{"formula": "cubic PrB6(111) on a cubic KMnF3(111) substrate", "xc": "r2SCAN+rVV10", "remark": "this method failed a lab check: work of separation", "interfacial work of separation [J/m²]": 1.22}
{"formula": "cubic GaP(110) on an orthorhombic SrH2(100) substrate", "xc": "r2SCAN+rVV10", "interfacial work of separation [J/m²]": 1.23, "minimum distance across the interface d_min [Å]": 1.62, "interfacial dipole energy [eV]": 1.67}
{"formula": "film of Pt(111) on PtCoO2(11−20)", "xc": "r2SCAN+rVV10", "interfacial work of separation [J/m²]": 2.43, "Wad (capped at 2γ_metal) [J/m²]": 2.43, "equilibrium wetting angle θeq [°]": 81, "interfacial distance [Å]": 2.14}
{"formula": "cubic GaP(110) on a zircon-type HfSiO4(101) substrate, lattice match 2", "xc": "r2SCAN+rVV10", "interfacial work of separation [J/m²]": 0.594, "minimum distance across the interface d_min [Å]": 1.97, "interfacial dipole energy [eV]": 0.436}
{"formula": "film of Pt3Sn(111) on CaWO4(112)", "xc": "r2SCAN+rVV10", "remark": "this method failed a lab check: a work of adhesion's change between two substrates", "interfacial work of separation [J/m²]": 0.62, "Wad (capped at 2γ_metal) [J/m²]": 0.62, "equilibrium wetting angle θeq [°]": 130}
{"formula": "orthorhombic Y3TaO7(110) on a monoclinic La2SiO5(10-1) substrate", "xc": "r2SCAN+rVV10", "interfacial work of separation [J/m²]": 1.39, "minimum distance across the interface d_min [Å]": 2.26, "interfacial dipole energy [eV]": 0.26}
{"formula": "trigonal Si3N4(10-10) on an orthorhombic LaFeO3(100) substrate", "xc": "r2SCAN+rVV10", "interfacial work of separation [J/m²]": 3.39, "minimum distance across the interface d_min [Å]": 1.65, "interfacial dipole energy [eV]": 3.12}
{"formula": "P-6m2 WN(0001) on P6322 BaAl2O4(0001)", "xc": "r2SCAN+rVV10", "remark": "this method failed a lab check: work of separation", "interfacial work of separation [J/m²]": 2.55}
{"formula": "tetragonal Ta2Se(001) on a rhombohedral PdCoO2(0001) substrate", "xc": "r2SCAN+rVV10", "interfacial work of separation [J/m²]": 2.45, "minimum distance across the interface d_min [Å]": 2.32, "V_CPD [eV]": -0.74}
{"formula": "tetragonal CuInS2(110) on an orthorhombic La2TiO5(001) substrate", "xc": "r2SCAN+rVV10", "interfacial work of separation [J/m²]": 1.19, "minimum distance across the interface d_min [Å]": 2.04, "interfacial dipole energy [eV]": 2.12}
{"formula": "tetragonal Sr3Ti2O7(001) on a loellingite FeAs2(010) substrate", "xc": "r2SCAN+rVV10", "interfacial work of separation [J/m²]": 0.464, "minimum distance across the interface d_min [Å]": 3.32, "interfacial dipole energy [eV]": -1.11}
{"formula": "orthorhombic YCrO3(001) on a tetragonal Ga2AsP(100) [zincblende (110)] substrate", "xc": "r2SCAN+rVV10", "interfacial work of separation [J/m²]": 1.55, "minimum distance across the interface d_min [Å]": 1.97, "interfacial dipole energy [eV]": -1.25}
{"formula": "orthorhombic Ba2ZnSb2(010) on a tetragonal Rb2CaH4(001) substrate", "xc": "r2SCAN+rVV10", "interfacial work of separation [J/m²]": 0.28, "minimum distance across the interface d_min [Å]": 2.94, "interfacial dipole energy [eV]": 0.86}
{"formula": "rhombohedral MnTiO3(01-12) on a hexagonal AlN(11-20) substrate", "xc": "r2SCAN+rVV10", "interfacial work of separation [J/m²]": 3.26, "minimum distance across the interface d_min [Å]": 1.77, "interfacial dipole energy [eV]": -0.16}
{"formula": "cubic Cs2SnCl6(110) on an orthorhombic GdAlO3(100) substrate", "xc": "r2SCAN+rVV10", "interfacial work of separation [J/m²]": 0.54, "minimum distance across the interface d_min [Å]": 2.66, "interfacial dipole energy [eV]": -0.62}
{"formula": "cubic HfRu(100) on a pyrochlore Bi2Ir2O7(100) substrate", "xc": "r2SCAN+rVV10", "interfacial work of separation [J/m²]": 6.14, "minimum distance across the interface d_min [Å]": 1.93, "V_CPD [eV]": -0.03}
{"formula": "film of Pt(001) on YPO4(100)", "xc": "r2SCAN+rVV10", "remark": "this method failed a lab check: a work of adhesion's change between two substrates", "interfacial work of separation [J/m²]": 0.89, "Wad (capped at 2γ_metal) [J/m²]": 0.89, "equilibrium wetting angle θeq [°]": 130}
{"formula": "rhombohedral Bi(0001) on a cubic Laves phase YPt2(100) substrate", "xc": "r2SCAN+rVV10", "interfacial work of separation [J/m²]": 1.68, "minimum distance across the interface d_min [Å]": 2.74, "V_CPD [eV]": 0.14}
{"formula": "tetragonal BaCu2O2(100) on a rhombohedral Al4C3(0001) substrate", "xc": "r2SCAN+rVV10", "interfacial work of separation [J/m²]": 1.19, "minimum distance across the interface d_min [Å]": 1.87, "interfacial dipole energy [eV]": -0.834}
{"formula": "V(110) on Ta2O5(110) (B-type pentoxide structure)", "xc": "r2SCAN+rVV10", "remark": "this method failed a lab check: a work of adhesion's change between two substrates", "interfacial work of separation [J/m²]": 2.58, "Wad (capped at 2γ_metal) [J/m²]": 2.58, "equilibrium wetting angle θeq [°]": 96.7}
{"formula": "Fm-3m NbN(100) on P21/c Co2Al9(001)", "xc": "r2SCAN+rVV10", "interfacial work of separation [J/m²]": 2.39, "minimum distance across the interface d_min [Å]": 1.94, "V_CPD [eV]": -0.639}
{"formula": "face-centered cubic Pt(111) on a monoclinic ScAl3N4(010) [wurtzite (11-20)] substrate", "xc": "r2SCAN+rVV10", "remark": "this method failed a lab check: work of separation", "interfacial work of separation [J/m²]": 2.78}
{"formula": "B1 MgO(100) on a cuprite Cu2O(110) substrate, lattice match 2", "xc": "r2SCAN+rVV10", "interfacial work of separation [J/m²]": 0.973, "minimum distance across the interface d_min [Å]": 1.88, "interfacial dipole energy [eV]": -2.14}
{"formula": "antiferroelectric PbZrO3(100) on a cubic ScNiSb(110) substrate, lattice match 2", "xc": "r2SCAN+rVV10", "interfacial work of separation [J/m²]": 1.28, "minimum distance across the interface d_min [Å]": 1.96, "interfacial dipole energy [eV]": -0.957}